Computed values

At the r2SCAN level, Fe2MoGa in Fm-3m shows a mass density of 8.81 g/cm³, a decomposition energy (negative if stable) of 139 meV per atom, an E_coh of 4.46 eV per atom and a density of states at the Fermi energy of 0.57 per eV per atom.

At the r2SCAN level, ZrSn2O6 in P-31m shows an enthalpy of formation of -2.39 eV per atom.

According to PBE, HfTiCu in Cmcm has a net magnetization of 0.00 μB per atom.

At the r2SCAN+rVV10 level, Sn3NBr3 in P-6 shows a net magnetization of 0.00 μB per atom.